With HSE06 with spin–orbit coupling, we obtain for CdGaON in Pca21 a S_undoped(900 K) with DOS scattering of -905 μV/K.
Calculations on Chevrel-phase Mo6PrS8 with r2SCAN yield a colour parameter L* of 72, a CIE a* of -1, a b* value of 2 and a metric chroma C*_ab of 2.